* AuCN in No. 183: PBEsol+D3(BJ) unit cell volume 45.31 Å³, number of atoms in the cell 3
* CuBaOH in P4/nmm: MACE-MPA-0 (machine-learned potential) unit cell volume (8 atoms) 119.0 Å³, volume per atom 14.88 Å³
* tin silicide (SnSi5) in No. 10: r2SCAN unit cell volume 1583 Å³, number of atoms in the cell 72
* trirutile LiNbWO6: r2SCAN+D4 unit cell volume (Z = 2) 201.8 Å³
* scandium zirconium gallium carbide (Sc2ZrGaC) in No. 123: SCAN+rVV10 unit cell volume 88.87 Å³, number of formula units Z 1
* titanium molybdenum antimonide (Ti5MoSb2) in No. 115: PET-OMat-S (machine-learned potential) unit cell volume (8 atoms) 138.9 Å³
* strontium calcium copper silicide (SrCaCuSi3) in No. 69: r2SCAN unit cell volume 1030 Å³, number of atoms in the cell 48, volume per atom 21.46 Å³
* FeRhS4 in P21/c: r2SCAN unit cell volume 172.1 Å³, number of formula units Z 2
* LaScO3 in P3m1: PBE unit cell volume 70.96 Å³, number of atoms in the cell 5
* Li2SiOS2 in No. 36: HSE06 unit cell volume 413.0 Å³, number of formula units Z 4, volume per atom 17.21 Å³
* WSb2Se5 in No. 1: r2SCAN+rVV10 unit cell volume (Z = 9) 1935 Å³, volume per atom 26.87 Å³
* Sr(OCN)2 in Fdd2: r2SCAN unit cell volume 823.2 Å³, number of atoms in the cell 56
* intermetallic Mn2Pd3Ni5 in No. 123: MACE-MPA-0 (machine-learned potential) unit cell volume 129.0 Å³, number of formula units Z 1
* intermetallic Nb2MoNi in No. 123: r2SCAN unit cell volume 62.16 Å³, number of atoms in the cell 4
* Au4Al2Sn3BiSb2 in No. 121: MACE-MPA-0 (machine-learned potential) unit cell volume 597.5 Å³, number of atoms in the cell 24, volume per atom 24.90 Å³
* alpha2-Ti3Al: EAM (force field) unit cell volume (8 atoms) 137.6 Å³
* KLi2F3 in I4/mmm: SevenNet-l3i5 (machine-learned potential) unit cell volume (12 atoms) 147.8 Å³, volume per atom 12.31 Å³
* intermetallic VRu2Ir in No. 40: r2SCAN unit cell volume (Z = 4) 217.0 Å³, volume per atom 13.56 Å³
* intermetallic Ba2Zn7Al in No. 115: HSE06 unit cell volume 229.5 Å³, number of atoms in the cell 10, volume per atom 22.95 Å³
* titanium copper zinc silicide (Ti2CuZnSi4) in No. 115: PBEsol unit cell volume (8 atoms) 108.4 Å³
* intermetallic TiNbRu2 in No. 123: PET-MAD-S 1.6 (machine-learned potential) unit cell volume (Z = 1) 61.45 Å³
* intermetallic PdPt2Ni4 in No. 12: PBEsol unit cell volume (14 atoms) 174.6 Å³, volume per atom 12.47 Å³
* Mn3CoB4 in Amm2: r2SCAN unit cell volume (Z = 2) 132.3 Å³
* MoO3-II in No. 11: r2SCAN+D4 unit cell volume 100.5 Å³, number of formula units Z 2, volume per atom 12.56 Å³
* intermetallic YCu4Al in No. 65: r2SCAN unit cell volume 180.8 Å³, number of atoms in the cell 12, volume per atom 15.07 Å³
* potassium vanadium oxide (KV3O8) in No. 11: r2SCAN unit cell volume (Z = 2) 319.7 Å³
* indium gallium aluminum arsenide (In2Ga2AlAs5) in No. 8: GFN1-xTB (tight binding) (remark: doubtful: the cell isn't fully relaxed) unit cell volume 480.7 Å³, number of formula units Z 2
* uranium palladium antimonide (U3Pd3Sb4) in No. 220: PBE unit cell volume (40 atoms) 926.0 Å³
* C40 WSi2: PET-OMat-S (machine-learned potential) unit cell volume (9 atoms) 122.6 Å³
* lanthanum titanium phosphide (LaTiP2) in No. 166: PET-MAD-S 1.6 (machine-learned potential) unit cell volume (hexagonal axes, 12 atoms) 248.4 Å³, volume per atom 20.70 Å³
* intermetallic Mg3ZnNi2In3 in No. 189: r2SCAN unit cell volume 156.5 Å³, number of formula units Z 1
* tetragonal scheelite BiVO4 in No. 88: LDA unit cell volume 293.0 Å³, number of atoms in the cell 24